DFT results

When TbLuW2C3 (Cm) is calculated with DFT (r2SCAN), the unit cell volume is 202.2 Å³, the number of formula units Z is 2 and the volume per atom is 14.44 Å³.

When SbSe2 (#36) is calculated with r²SCAN+rVV10, the unit cell volume is 1281 Å³ and the number of atoms in the cell is 48.

We ran BEEF-vdW on Mo5RuPtAl (Pmm2) and found that its unit cell volume (Z = 1) is 123.3 Å³.

When K2HgSnTe4 (I-42m) is calculated with DFT-PBE, the unit cell volume is 579.0 Å³ and the number of formula units Z is 2.

We ran DFT-PBE on Be2C (Fm-3m) and found that its unit cell volume is 81.25 Å³ and its number of atoms in the cell is 12.

We ran PBE+D3(BJ) on Sn5ZnO6 (#6) and found that its unit cell volume (Z = 1) is 209.9 Å³.

When MgCu2S2 (#166) is calculated with DFT (r2SCAN), the unit cell volume (hexagonal axes, Z = 3) is 236.1 Å³ and the volume per atom is 15.74 Å³.

We ran DFT (LDA) on AlTe (F-43m) and found that its unit cell volume is 258.0 Å³ and its number of formula units Z is 4.

When ZrZnAl2 (#65) is calculated with r²SCAN+rVV10, the unit cell volume (Z = 2) is 132.8 Å³.

We ran r²SCAN+rVV10 on ordered Hg0.75Zn0.25S (#215) and found that its unit cell volume is 190.9 Å³ and its number of atoms in the cell is 8.

We ran PBE+D3(BJ) on SnPtS4 (#10) and found that its unit cell volume is 120.1 Å³ and its number of formula units Z is 1.

We ran PET-OMat-S (machine-learned potential) on CuPt-ordered In0.5Al0.5P and found that its unit cell volume (hexagonal axes, 12 atoms) is 282.0 Å³.

When Nb2Mo3Si10 (#69) is calculated with DFT-PBEsol, the unit cell volume is 824.5 Å³, the number of formula units Z is 4 and the volume per atom is 13.74 Å³.

We ran DFT (r2SCAN) on HfRu5Cu2 (#187) and found that its unit cell volume is 224.2 Å³ and its number of atoms in the cell is 16.

We ran hybrid DFT (HSE06) on CaFeO(AsO4) (#15) and found that its unit cell volume is 390.7 Å³, its number of formula units Z is 4 and its volume per atom is 12.21 Å³.

When Cs2RbYH5F (#107) is calculated with DFT (r2SCAN), the unit cell volume is 468.4 Å³, the number of atoms in the cell is 20 and the volume per atom is 23.42 Å³.